r²SCAN+rVV10 run on Tc3NbZr2 [P-3m1, trigonal] finished: net magnetic moment = 0.00 μB/formula unit
HSE06+D3 run on GaTlAgNaPo4 [I-4, tetragonal] finished: net moment m per formula unit = 0.00 μ_B
PBEsol+SOC run on Co3Ga [Fm-3m] finished: total spin moment = 4.04 μB/formula unit
r²SCAN run on Rh2Ni3 [I4/mmm, tetragonal] finished: magnetic moment = 4.48 μB per formula unit